Calculated properties

TaMo2WCN3 in P3m1; PBE; unit-cell volume (Z = 1) 83.72 Å³; volume per atom 10.47 Å³
MgHfO₃ in R3c, No. 161; PBE; volume of the conventional unit cell (hexagonal axes) 350.4 Å³; number of formula units Z 6
RbPN₂ in Fd3̄m, No. 227; vdW-DF-cx; volume of the conventional unit cell (Z = 8) 433.3 Å³
K₂SnSb₂Se₆ in P3̄, No. 147; r2SCAN+rVV10; volume of the unit cell (11 atoms) 333.2 Å³
Ba₂SmInTe₅ in Cmc2₁, No. 36; r2SCAN+D4; volume of the unit cell 1332 Å³; number of formula units Z 4
TiCrC₂ in R3̄m, No. 166; PET-OMAD-S (machine-learned potential); volume of the unit cell (hexagonal axes) 107.4 Å³; number of formula units Z 3; volume per atom 8.949 Å³
IrGe in Pnma, No. 62; r2SCAN; unit cell volume (8 atoms) 125.5 Å³; volume per atom 15.68 Å³
KNaPbS₂ in C2/m, No. 12; r2SCAN+rVV10; unit cell volume (Z = 4) 599.4 Å³
ZrHfGe₂Sb₂ in P4mm, No. 99; optB86b-vdW; conventional cell volume 126.0 Å³; number of formula units Z 1; volume per atom 21.00 Å³
MgGaAlO₄ in Imma, No. 74; PBEsol; unit cell volume (28 atoms) 279.5 Å³
NASICON CuTi₂(PO₄)₃; r2SCAN; unit cell volume (hexagonal axes, 108 atoms) 1328 Å³; volume per atom 12.30 Å³
KPF6 in Fm-3m; PBEsol; cell volume V (32 atoms) 611.8 Å³
ZnTiN₂ in I4̄2d, No. 122; r2SCAN; unit cell volume (16 atoms) 191.2 Å³
Li₆BaPt₆ in Immm, No. 71; r2SCAN; volume of the unit cell 432.6 Å³; number of formula units Z 2
In2SnO5 in Cmcm; PBEsol; conventional cell volume (Z = 4) 454.6 Å³
MnFeCo₂Ni₆ in P2₁/m, No. 11; PBEsol; unit cell volume 213.3 Å³; number of formula units Z 2
MgVN₂ in R3̄m, No. 166; r2SCAN; unit cell volume (hexagonal axes, 12 atoms) 110.5 Å³
CoAl in R-3m; LDA; unit-cell volume (hexagonal axes, Z = 3) 65.39 Å³
fcc Cu; r2SCAN; unit-cell volume (4 atoms) 45.64 Å³
BaSrCa2Bi2O in I4mm; PBEsol; conventional cell volume (14 atoms) 410.5 Å³
TiRh₂CuAl₈ in Cmmm, No. 65; PBE; cell volume V (Z = 2) 427.3 Å³
Ag₂ZnAsS₄ in I4̄2m, No. 121; PBEsol; unit cell volume 344.6 Å³; number of atoms in the cell 16; volume per atom 21.54 Å³
SiGeO4 in Cmmm; PBE; conventional cell volume 107.2 Å³; number of atoms in the cell 12
V₃Pb in Cmcm, No. 63; HSE06; volume of the conventional unit cell (16 atoms) 252.1 Å³
DyRh₂Si₂ in P4/nmm, No. 129; r2SCAN; volume of the unit cell (Z = 2) 163.3 Å³
CaScSe2 in R-3m; PBEsol; cell volume V (hexagonal axes, Z = 3) 263.7 Å³
K₂Ag₂SeTe in P6̄m2, No. 187; LDA; unit cell volume (6 atoms) 160.5 Å³; volume per atom 26.75 Å³
LaCu2GaAl in P4/nmm; r2SCAN; unit-cell volume (Z = 2) 185.8 Å³
FeBr₂ in P3̄m1, No. 164; OFR2; conventional cell volume (3 atoms) 74.88 Å³
Li₂MgGeSeS₃ in P1, No. 1; HSE06; unit-cell volume (Z = 1) 173.7 Å³; volume per atom 21.71 Å³
Mo₂NiSi₂ in P4/mbm, No. 127; r2SCAN; conventional cell volume 132.4 Å³; number of formula units Z 2
C15 ScAl₂; PET-OMat-S (machine-learned potential); volume of the unit cell (Z = 8) 436.9 Å³